- monoclinic Mg₂HgSe₃ (Cc, #9), (33-1) surface plane, terminated by Mg₂HgSe₃ over Mg₂HgSe₃, from the bulk band edges: hybrid DFT (HSE06) surface electron affinity (EA) 4.3 eV
- SrLaAgTe3 (Cmcm), (010) surface, ending in Sr over 2 Te, from the bulk band edges: hybrid DFT (HSE06) surface electron affinity (EA) 2.5 eV
- tetragonal Zr₂FePdBi₂ (I-42d, #122), (110) surface plane, terminated by Zr₂FePdBi₂ over Zr₂FePdBi₂, from the bulk band edges: DFT (r2SCAN) surface electron affinity (EA) 3.2 eV
- monoclinic Pt₂S₃Se (Cm, #8), freestanding sheet, 1 layer: r2SCAN+D3(BJ) (remark: doubtful) surface electron affinity (EA) 4.8 eV
- La3Au3Bi4 (I-43d), (211) surface, ending in Au over Bi, from the bulk band edges: hybrid DFT (HSE06) surface electron affinity (EA) 3.9 eV
- orthorhombic La₂ZrS₅ (Pnma, #62), (100) surface plane, terminated by S over S and 2 La, from the bulk band edges: DFT (r2SCAN) surface electron affinity (EA) 3.3 eV
- orthorhombic Zn₅Se₂Te₃ (Imm2, #44), (100) surface plane, 8.3 Å film: DFT (PBEsol) surface electron affinity (EA) 3.5 eV
- monoclinic AgInTeSe (Cc, #9), (11-1) surface plane, terminated by Te over In, Te and In, from the bulk band edges: hybrid DFT (HSE06) surface electron affinity (EA) 4.7 eV
- monoclinic Sc₄GeO₈ (C2/m, #12), (110) surface plane, 8.9 Å film: DFT (r2SCAN) surface electron affinity (EA) 1.6 eV
- In2Al3P4Sb (Cm), (010) surface, 4.1 Å film: HISS surface electron affinity (EA) 3.4 eV
- orthorhombic Zn₂InTaN₄ (Pmn2₁, #31), (110) surface plane, terminated by In over N, from the bulk band edges: hybrid DFT (HSE06) surface electron affinity (EA) 2.9 eV
- rhombohedral SrPtO₃ (R-3, #148), (10-11) surface plane, 9.2 Å film: MS1 surface electron affinity (EA) 4.5 eV
- tetragonal Cd₄TeSe₂S (I-42m, #121), (001) surface plane, terminated by half a plane of Cd over 2 Se, from the bulk band edges: hybrid DFT (HSE06) surface electron affinity (EA) 4.3 eV
- tetragonal CdHg₄Se₂Te₃ (I-4m2, #119), (100) surface plane, 9.0 Å film: AM05 surface electron affinity (EA) 4.1 eV
- trigonal Sr₂CN₂F₂ (P-3m1, #164), (11-20) surface plane, 10.0 Å film: DFT (PBEsol) surface electron affinity (EA) 1.2 eV
- tetragonal Cu₂MgSnS₄ (I-42m, #121), (102) surface plane, terminated by Cu₂MgSnS₄ over Cu₂MgSnS₄, from the bulk band edges: DFT (r2SCAN) surface electron affinity (EA) 4.8 eV
- AgP2 (P21/c), (10-1) surface, ending in P over P and Ag, from the bulk band edges: hybrid DFT (HSE06) surface electron affinity (EA) 4.2 eV
- tetragonal Rb₃Mn₂Br₇ (I4/mmm, #139), (001) surface plane, 13.6 Å film: r2SCAN+rVV10 (remark: not the ground state) surface electron affinity (EA) 2.5 eV
- beta-KBH₄, (001) surface plane, terminated by 2 H over KB, from the bulk band edges: DFT (r2SCAN) surface electron affinity (EA) 0.5 eV
- triclinic C₁₂H₁₂BN₈Tl (P-1, #2), (001) surface plane, terminated by H (out of NH) over half a plane of C₂H₂, C, H, N (out of NH) and Tl, from the bulk band edges: hybrid DFT (HSE06) surface electron affinity (EA) 0.7 eV
- tetragonal Cu₄ZrS₄ (I-42m, #121), (001) surface plane, 16.0 Å film: DFT-LDA surface electron affinity (EA) 4.7 eV
- matteuccite (NaHSO₄·H₂O), (010) surface plane, terminated by HO over H, from the bulk band edges: DFT (r2SCAN) surface electron affinity (EA) 1.5 eV
- monoclinic Pb₃(PO₄)₂ (C2/c, #15), (11-1) surface plane, terminated by O over PbO₃, from the bulk band edges: hybrid DFT (HSE06) surface electron affinity (EA) 2.9 eV
- RuSeTe (P21/c), (001) surface, 12.3 Å film: MGGAC surface electron affinity (EA) 4.1 eV
- monoclinic Cu₃POSe₃ (Cm, #8), (110) surface plane, terminated by half a plane of Se over Cu, from the bulk band edges: hybrid DFT (HSE06) surface electron affinity (EA) 4.3 eV
- CaZrO₃, (010)-cut slab, about 10 Å thick (on the ordered crystal's own axes), with Sr for the outermost Ca: DFT-LDA electron affinity (EA) 1.4 eV
- Ruddlesden-Popper NaYTiO₄ (Pbcm, #57), (011) surface plane, terminated by 2 O over Na₂Y₂Ti₂O₄, from the bulk band edges: hybrid DFT (HSE06) surface electron affinity (EA) 1.8 eV
- α-TiCl3 (R-3), sheet, 1 layer: r2SCAN+rVV10 surface electron affinity (EA) 5.1 eV
- ZrS2Br2, Cl substituting for Br in a sheet, 25% Cl: DFT-LDA (remark: doubtful: the result may have an error that comes from the set-up or the analysis) electron affinity (EA) 4.9 eV
- hexagonal LaAuSn (P6₃mc, #186), (11-20) surface plane, 4.8 Å film: hybrid DFT (HSE06) surface electron affinity (EA) 3.4 eV
- orthorhombic MgB₇ (Imma, #74), (010) surface plane, terminated by B over B and 3 B, from the bulk band edges: DFT (r2SCAN) surface electron affinity (EA) 3.1 eV
- orthorhombic CdHg₄SSe₄ (Imm2, #44), (010) surface plane, 6.5 Å film: HSE12s surface electron affinity (EA) 4.4 eV